With HSE06 + SOC, we obtain for electron carriers in TaSbO5 (space group C2/c) a highest power factor over relaxation time (300 K) of 7.0 ×10¹⁰ W/(m K² s), a highest power factor over relaxation time (600 K) of 20 ×10¹⁰ W/(m K² s) and a highest power factor over relaxation time (900 K) of 36 ×10¹⁰ W/(m K² s).
Calculations on electrons in K3SiF7 (space group P4/mbm) with HSE06 + SOC yield a highest power factor over relaxation time (300 K) of 3.1 ×10¹⁰ W/(m K² s), a highest power factor over relaxation time (600 K) of 8.6 ×10¹⁰ W/(m K² s) and a highest power factor over relaxation time (900 K) of 16 ×10¹⁰ W/(m K² s).
With r2SCAN + SOC, we obtain for electron carriers in ordered MgTe0.5S0.5 (space group R3m) a highest power factor over relaxation time (with a coefficient of at least 100 microvolt per K, 600 K) of 5.8 ×10¹⁰ W/(m K² s) and a highest power factor over relaxation time (with a coefficient of at least 100 microvolt per K, 900 K) of 14 ×10¹⁰ W/(m K² s).
Calculations on p-type conduction in SrAl2SiO3N2 (space group P2_12_12_1) with r2SCAN + SOC (remark: The holes are so heavy that they may hop rather than move in bands, which the calculation assumes) yield a highest power factor over relaxation time (300 K) of 6.6 ×10¹⁰ W/(m K² s), a highest power factor over relaxation time (600 K) of 8.9 ×10¹⁰ W/(m K² s) and a highest power factor over relaxation time (900 K) of 9.2 ×10¹⁰ W/(m K² s).
With HSE06 + SOC, we obtain for p-type conduction in Sr2ZnSbP (space group Cmc2_1) a highest power factor over relaxation time (300 K) of 2.9 ×10¹⁰ W/(m K² s), a highest power factor over relaxation time (600 K) of 7.9 ×10¹⁰ W/(m K² s) and a highest power factor over relaxation time (900 K) of 14 ×10¹⁰ W/(m K² s).
Calculations on holes in La2Ti2O5Se2 (space group C2/m) with HSE06 + SOC yield a highest power factor over relaxation time (with a coefficient of at least 100 microvolt per K, 900 K) of 12 ×10¹⁰ W/(m K² s).
Calculations on p-type conduction in CaMoO4 (calcium molybdate) (space group I4_1/amd) with HSE06 + SOC (remark: The holes are so heavy that they may hop rather than move in bands, which the calculation assumes) yield a highest power factor over relaxation time (300 K) of 19 ×10¹⁰ W/(m K² s), a highest power factor over relaxation time (600 K) of 36 ×10¹⁰ W/(m K² s) and a highest power factor over relaxation time (900 K) of 41 ×10¹⁰ W/(m K² s).
With r2SCAN + SOC, we obtain for electron carriers in ordered MoSe0.5S1.5 (space group P3m1) (remark: The undoped crystal's own electrons and holes change the coefficient by 10 μV/K or more up to 10¹⁹ per cm³ at 900 K, and the second set's often at heavier doping and lower temperature too. Those values hang on the gap, and on giving electrons and holes the same relaxation time. r2SCAN usually makes a gap too narrow. HSE06 gives these bands a gap of 1.16 eV) a highest power factor over relaxation time (300 K) of 13 ×10¹⁰ W/(m K² s), a highest power factor over relaxation time (600 K) of 36 ×10¹⁰ W/(m K² s) and a highest power factor over relaxation time (900 K) of 55 ×10¹⁰ W/(m K² s).
Calculations on holes in NaIO2F2 (space group Cmcm) with r2SCAN + SOC yield a highest power factor over relaxation time (300 K) of 43 ×10¹⁰ W/(m K² s), a highest power factor over relaxation time (600 K) of 50 ×10¹⁰ W/(m K² s) and a highest power factor over relaxation time (900 K) of 51 ×10¹⁰ W/(m K² s).
Calculations on electron carriers in Mg(NO3)2 (magnesium nitrate) (space group Pa-3) with r2SCAN + SOC (remark: The electrons are so heavy that they may hop rather than move in bands, which the calculation assumes) yield a highest power factor over relaxation time (300 K) of 4.5 ×10¹⁰ W/(m K² s), a highest power factor over relaxation time (600 K) of 3.4 ×10¹⁰ W/(m K² s) and a highest power factor over relaxation time (900 K) of 2.9 ×10¹⁰ W/(m K² s).
With HSE06 + SOC, we obtain for electron carriers in Cs3OCl (space group Pnma) a highest power factor over relaxation time (300 K) of 2.5 ×10¹⁰ W/(m K² s) and a highest power factor over relaxation time (600 K) of 7.3 ×10¹⁰ W/(m K² s).
With HSE06 + SOC, we obtain for electron carriers in BiSc(BO3)2 (space group R-3) a highest power factor over relaxation time (300 K) of 15 ×10¹⁰ W/(m K² s), a highest power factor over relaxation time (600 K) of 27 ×10¹⁰ W/(m K² s) and a highest power factor over relaxation time (900 K) of 28 ×10¹⁰ W/(m K² s).
Calculations on holes in BiIrTe (space group P213) with HSE06 + SOC yield a highest power factor over relaxation time (with a coefficient of at least 100 microvolt per K, 300 K) of 14 ×10¹⁰ W/(m K² s).
With r2SCAN + SOC, we obtain for electron carriers in laurionite-type lead hydroxide bromide a highest power factor over relaxation time (300 K) of 10 ×10¹⁰ W/(m K² s), a highest power factor over relaxation time (600 K) of 22 ×10¹⁰ W/(m K² s) and a highest power factor over relaxation time (900 K) of 30 ×10¹⁰ W/(m K² s).
With HSE06 + SOC, we obtain for holes in K2(OH)Br (space group P21/m) a highest power factor over relaxation time (300 K) of 6.4 ×10¹⁰ W/(m K² s), a highest power factor over relaxation time (600 K) of 8.7 ×10¹⁰ W/(m K² s) and a highest power factor over relaxation time (900 K) of 8.8 ×10¹⁰ W/(m K² s).
With HSE06 + SOC, we obtain for electron carriers in ordered GaAs0.875P0.125 (space group F-43m) a highest power factor over relaxation time (300 K) of 10 ×10¹⁰ W/(m K² s), a highest power factor over relaxation time (600 K) of 40 ×10¹⁰ W/(m K² s) and a highest power factor over relaxation time (900 K) of 85 ×10¹⁰ W/(m K² s).